Calculated properties

With r²SCAN+rVV10, we obtain for orthorhombic Cd<sub>2</sub>Ir<sub>4</sub>B<sub>3</sub> (Amm2) a net moment of 0.0 μB/atom. Calculations on hexagonal SnGa<sub>2</sub>Mg<sub>6</sub> (P-62m) with r²SCAN yield a net moment of 0.0 μB/atom. With r²SCAN+U, we obtain for K2CoMo3O11 (C2/c) a net moment of 0.0 μB/atom. With HSE06, we obtain for orthorhombic cesium metatitanate (Cmcm) a net moment of 0.0 μB/atom. Calculations on orthorhombic Pd<sub>2</sub>KCsSe<sub>4</sub> (C222<sub>1</sub>) with r²SCAN+rVV10 yield a net moment of 0.0 μB/atom. Calculations on Na2BeB6 (P4/mmm) with PBE yield a net moment of 0.0 μB/atom. With r²SCAN, we obtain for hexagonal scandium monoselenide (P-6m2) a net moment of 0.4 μB/atom. Calculations on cubic PbLiF<sub>3</sub> (Pm-3m) with r²SCAN yield a net moment of 0.0 μB/atom. Calculations on tetragonal Pd<sub>5</sub>Mn<sub>2</sub>Ge (P4/mmm) with PBE yield a net moment of 0.0 μB/atom. With r²SCAN+D4, we obtain for monoclinic iodic anhydride (P2<sub>1</sub>) a net moment of 0.0 μB/atom. With r²SCAN+rVV10, we obtain for rhombohedral ZrUSc<sub>3</sub>S<sub>5</sub> (R3m) (remark: the magnetic order is undecided) a net moment of 0.3 μB/atom. With r²SCAN, we obtain for tetragonal TiCdBaSe<sub>4</sub> (I-4) a net moment of 0.0 μB/atom.